Computed values

Crystal, Space group, Functional, Result
RbHTeOF4, C2/c, r2SCAN, αe 7.23; average LO phonon energy 36 meV
κ-gallium(III) oxide, -, r2SCAN, αe 1.56; electron polaron binding energy 100 meV; m*_pol (electron) 0.35 m₀; average LO phonon energy 63 meV
CdMoTeO6 (cadmium telluromolybdate), P-421m, r2SCAN+rVV10 and r2SCAN, αe 4.29; electron polaron binding energy 230 meV; m*_pol (electron) 6.9 m₀; average LO phonon energy 51 meV
Tl(IO3)3 (thallium(III) iodate), R-3, r2SCAN+rVV10 and r2SCAN, αe 4.02; electron polaron binding energy 156 meV; m*_pol (electron) 4.1 m₀; average LO phonon energy 37 meV
NaLiB4O7 (lithium sodium tetraborate), Fdd2, r2SCAN, αe 2.78; electron polaron binding energy 220 meV; m*_pol (electron) 1.1 m₀; dimensionless Fröhlich hole–phonon coupling constant 9.43; average LO phonon energy 76 meV
α-zinc borate phosphate, -, r2SCAN, αe 2.48; electron polaron binding energy 142 meV; m*_pol (electron) 0.73 m₀; average LO phonon energy 55 meV
AgZnInTe3, Cm, r2SCAN+rVV10 and r2SCAN, αe 0.170; electron polaron binding energy 3.6 meV; m*_pol (electron) 0.082 m₀; average LO phonon energy 21 meV
ferroelectric CDP, -, r2SCAN, αe 3.69; electron polaron binding energy 172 meV; m*_pol (electron) 1.1 m₀; dimensionless Fröhlich hole–phonon coupling constant 15.7; average LO phonon energy 44 meV
Pt2SnSe6, C2/m, r2SCAN+rVV10 and r2SCAN, αe 0.249; electron polaron binding energy 4.9 meV; m*_pol (electron) 0.44 m₀; dimensionless Fröhlich hole–phonon coupling constant 0.381; E_bind of the hole polaron 7.7 meV; hole polaron effective mass 0.62 m₀
Sr2AlVO6, Fm-3m, r2SCAN, αe 2.60; electron polaron binding energy 226 meV; m*_pol (electron) 2.9 m₀; dimensionless Fröhlich hole–phonon coupling constant 2.50; E_bind of the hole polaron 217 meV; hole polaron effective mass 2.9 m₀